Computed values

According to r2SCAN+rVV10, rhombohedral Sb2Se2Te (No. 160) has a layer strain when freed of -0.4 %, a layer spacing in the crystal of 9.89 Å and a shortest contact between layers of 3.79 Å.